Simulation summary

| Compound | Symmetry | Method | Remark | Result |
|---|---|---|---|---|
| Ni1 Ru2 W1 | I4/mmm, no. 139 | DFT (PBEsol) | - | unit-cell volume (8 atoms) 106.0 Å³ |
| Ga3 Lu1 O6 | Cm, no. 8 | MACE-MPA-0 (machine-learned potential) | - | volume of the conventional unit cell (Z = 2) 240.8 Å³; volume per atom 12.04 Å³ |
| WMo | Pmmm | DFT (PBEsol) | - | unit cell volume 124.3 Å³; number of formula units Z 4 |
| Cu3Ni | Fm-3m | DFT (PBEsol) | - | cell volume V 177.4 Å³; number of atoms in the cell 16 |
| Au2 Co2 O5 | Cm, no. 8 | r²SCAN+U | - | volume of the conventional unit cell (Z = 2) 199.4 Å³ |
| Dy1 Li2 Pt2 Rh1 | P3̄m1, no. 164 | DFT (PBEsol) | - | unit-cell volume (Z = 1) 90.66 Å³ |
| Ba1 Ca1 Mg2 | C2/m, no. 12 | DFT (PBEsol) | - | unit cell volume 275.6 Å³; number of formula units Z 2; volume per atom 34.45 Å³ |
| S2 W1 Zr1 | Pmm2, no. 25 | PET-MAD-S 1.6 (machine-learned potential) | - | unit-cell volume (4 atoms) 63.69 Å³; volume per atom 15.92 Å³ |
| As2 Mg4 Se1 | P6̄m2, no. 187 | MACE-MPA-0 (machine-learned potential) | - | conventional cell volume 194.5 Å³; number of formula units Z 1; volume per atom 27.78 Å³ |
| Ag2 Al1 Ga1 Te6 Zn2 | P1, no. 1 | BEEF-vdW | - | unit cell volume (12 atoms) 380.5 Å³; volume per atom 31.71 Å³ |
| S2 Se1 Te1 V2 | P3m1, no. 156 | rev-vdW-DF2 | - | unit cell volume 119.1 Å³; number of formula units Z 1; volume per atom 19.85 Å³ |
| BaSrCa2P2O | I4mm | DFT (r2SCAN) | - | cell volume (Z = 2) 346.7 Å³ |
| Co4 Mo1 Nb5 | P4/mmm, no. 123 | PET-OMat-S (machine-learned potential) | doubtful: it relaxed to a cell whose proportions differ from the given one's by over 8% | unit cell volume (10 atoms) 152.3 Å³; volume per atom 15.23 Å³ |
| Ca1 Ge1 P1 Rh2 | I4mm, no. 107 | r²SCAN+rVV10 | - | volume of the conventional unit cell (Z = 2) 166.7 Å³ |
| Gd2 Ir1 O5 | P2₁/c, no. 14 | r²SCAN+rVV10 | - | volume of the conventional unit cell 382.4 Å³; number of formula units Z 4 |
| Cd2 S3 Zn1 | P3m1, no. 156 | Stillinger-Weber (force field) | - | conventional cell volume (Z = 2) 275.8 Å³ |
| Ba2PbSnO6 | P4/mmm | DFT (PBEsol) | - | volume of the unit cell 152.8 Å³; number of formula units Z 1 |
| Ta2CuAl | I4/mmm | SOGGA | - | unit cell volume (8 atoms) 122.7 Å³ |
| Ag3 Au3 In2 | C2, no. 5 | MACE-MPA-0 (machine-learned potential) | - | unit cell volume 605.8 Å³; number of atoms in the cell 32 |
| O6 Pb2 Si1 Ti1 | P4/mmm, no. 123 | DFT (r2SCAN) | - | unit cell volume 112.9 Å³; number of atoms in the cell 10; volume per atom 11.29 Å³ |
| C6 Hf5 Nb1 | P3̄m1, no. 164 | hybrid DFT (HSE06) | - | unit cell volume 146.7 Å³; number of formula units Z 1 |
| europium oxysulfate | C2/c, no. 15 | revPBE | - | volume of the conventional unit cell (Z = 4) 477.7 Å³ |
| C2 Si2 Sn1 Ti1 | P3m1, no. 156 | rev-vdW-DF2 | - | unit cell volume (12 atoms) 172.2 Å³ |
| Au11 Ga1 La1 | C2/m, no. 12 | DFT (r2SCAN) | - | cell volume 496.3 Å³; number of atoms in the cell 26 |
| Nb1 O6 V2 | Pc, no. 7 | r²SCAN+U | - | unit cell volume (18 atoms) 192.2 Å³; volume per atom 10.68 Å³ |
| CrRh5 | P-62m | MACE-MPA-0 (machine-learned potential) | - | unit-cell volume 82.45 Å³; number of formula units Z 1 |
| O4 Pt1 Sn1 | I4₁md, no. 109 | SevenNet-l3i5 (machine-learned potential) | - | unit cell volume 288.6 Å³; number of formula units Z 4; volume per atom 12.02 Å³ |
| I1 Mg2 Mo1 N2 | P6̄m2, no. 187 | PET-MAD-S 1.6 (machine-learned potential) | doubtful: it relaxed to a cell whose proportions differ from the given one's by over 8% | unit cell volume 90.20 Å³; number of atoms in the cell 6 |
| Cu2 Ga2 Hf1 Zr1 | P6̄m2, no. 187 | DFT (r2SCAN) | - | unit cell volume (6 atoms) 97.74 Å³ |
| PrMnGe | P4/nmm | TM | - | unit cell volume (6 atoms) 117.2 Å³ |
| Bi3 Na1 O8 | C2/m, no. 12 | r²SCAN+rVV10 | - | volume of the unit cell 649.9 Å³; number of atoms in the cell 48 |
| Cl6 Cs2 Cu1 Ga1 | Fm3̄m, no. 225 | HSEsol | - | unit cell volume (Z = 4) 971.6 Å³ |